B2 MgAg (space group Pm-3m) by DFT (r2SCAN) => net moment 0.00 μB/formula unit
CsIn$_{2}$NpCl$_{6}$ (space group R3) by r2SCAN+U => net moment per formula unit 4.0 μB
Sr7Sc2Ti4V2Sb2O17 (space group I4/mmm) by DFT (r2SCAN) => total magnetic moment per formula unit 0.00 μB
AgAu$_{3}$Si$_{4}$P$_{4}$ (space group P6$_{3}$mc) by DFT (r2SCAN) => magnetic moment per formula unit 0.00 μB
FePd$_{14}$Al (space group P4/mmm) by DFT (r2SCAN) => net moment per formula unit 6.41 μB
LuCo$_{3}$ (space group R-3m) by DFT (r2SCAN) => total magnetic moment per formula unit 4.2 Bohr magnetons
O'3-sodium nickel oxide by DFT-LDA (remark: other calculations of this phase find no net moment) => net moment per formula unit 1.00 μB
Ru3Si (space group Fm-3m) by DFT (PBEsol) => total magnetic moment 1.56 μB per formula unit
AgRh$_{5}$Co$_{6}$Al$_{4}$ (space group Cm) by DFT (r2SCAN) (remark: doubtful: it relaxed to a cell whose proportions differ from the given one's by over 8%; another spin order may be lower) => net magnetic moment 12.56 μB per formula unit
K$_{2}$B$_{4}$O$_{7}$ (potassium tetraborate) (space group P-1) by DFT (r2SCAN) => total magnetic moment per formula unit 0.00 μB
Ni$_{3}$PtSi$_{4}$ (space group P2$_{1}$/m) by DFT (r2SCAN) => net moment 0.00 μB/formula unit
Th$_{3}$Si$_{2}$ (space group P4/mbm) by B3LYP => total magnetic moment 0.00 μB per formula unit
Rb2NaPbF6 (space group I4/m) by DFT (r2SCAN) => magnetic moment per formula unit 0.00 μB
MgIrAl2 (space group P42/mnm) by DFT (r2SCAN) => magnetic moment per formula unit 0.00 μB
Ca2Zr3O8 (space group C2/m) by r2SCAN0 => total magnetic moment 0.00 μB/formula unit
CeTa$_{3}$Se$_{6}$ (space group P6$_{3}$22) by DFT (r2SCAN) (remark: the magnetic order is undecided) => magnetic moment 0.00 μB per formula unit
brunogeierite (iron orthogermanate) by DFT (PBE) (remark: in its own antiferromagnetic order) => magnetic moment 0.00 μB/formula unit
NbO$_{2}$ (niobium dioxide) (space group P-1) by r2SCANh (remark: the magnetic order is undecided) => magnetic moment per formula unit 0.11 μB
FeGa7Al24N32 (space group Cm) by DFT (r2SCAN) (remark: the magnetic order is undecided) => net moment per formula unit 5.00 μB
TaMoIr2Si2 (space group Pmc21) by DFT (PBEsol) => net moment 0.47 μB/formula unit
Sr$_{2}$ScSbO$_{6}$ (space group C2/m) by hybrid DFT (HSE06) => net magnetic moment 0.00 μB/formula unit
CoPt$_{2}$Ni$_{2}$ (space group Imm2) by DFT (PBEsol) (remark: another spin order may be lower) => magnetic moment 3.96 μB per formula unit
AgNiPS$_{4}$ (space group P1) by r2SCAN+rVV10 => magnetic moment 0.03 μB per formula unit
Mn$_{2}$GaC (space group C2/m) by OFR2 (remark: another spin order may be lower) => magnetic moment per formula unit 4.60 μB
Li3CoH6 (space group C2/m) by DFT (r2SCAN) => total spin moment 0.00 μB per formula unit
LuScPd4SnGe (space group P4/mmm) by DFT (r2SCAN) => total spin moment 0.00 μB per formula unit
MnCoPdPt (space group Pmm2) by DFT (PBEsol) (remark: not the ground state) => magnetic moment 6.28 μB/formula unit
YSiO2N (space group Pnma) by DFT (r2SCAN) => magnetic moment 0.00 μB per formula unit
CuAl$_{5}$ (space group P4/mmm) by DFT (r2SCAN) => magnetic moment per formula unit 0.00 μB
Li$_{2}$CdSiO$_{4}$ (space group Pnma) by DFT (r2SCAN) => total spin moment 0.00 μB per formula unit
gadolinium titanium molybdenum oxide (Gd2TiMoO8) (space group I-4, no. 82) by DFT (r2SCAN) => total magnetic moment per formula unit 0.00 Bohr magnetons
Y$_{3}$GaS$_{6}$ (space group Cmc2$_{1}$) by DFT (r2SCAN) => total spin moment per formula unit 0.00 μB